Compound & Space group & Method & Remark & Net magnetic moment [μB/formula unit] \\
\hline
monoclinic Bi$_{2}$O$_{9}$Ti$_{3}$ & P2$_{1}$/m & r2SCANh & - & 0.00 \\
monoclinic B$_{3}$Co$_{4}$ & C2/c & rev-vdW-DF2 & other calculations of this phase find no net moment & 0.68 \\
monoclinic BF$_{5}$V & C2/c & r2SCAN+U & - & 0.00 \\
monoclinic Pa$_{2}$S$_{6}$V & C2/m & r2SCAN+rVV10 & - & 0.00 \\
RbReH2Cl8 & P-1 & r2SCAN+rVV10 & - & 2.00 \\
orthorhombic ClCsF$_{3}$KSn & Pnma & r2SCAN+rVV10 & - & 0.00 \\
tetragonal Al$_{2}$CoNi & P4/mmm & GGA-PBEsol & - & 0.52 \\
tetragonal GeSbTi & P4/nmm & r²SCAN & - & 0.00 \\